Computed values

Co$_6$ScP$_4$ (P-6m2)
functional: DFT-r2SCAN
unit-cell volume (Z = 1): 124.2 Å³

rock-salt scandium(III) nitride (Fm-3m)
functional: r2SCAN0
unit-cell volume (8 atoms): 90.24 Å³